Crystal, Symmetry, System, Theory, Theoretical bandgap [eV]
tetragonal Ga5RhU, "P4/mmm, #123", uniaxial [100] strain of +1.6%, HSE06, 0.00
monoclinic LaN2, "C2/c, #15", -, HSE06, 0.00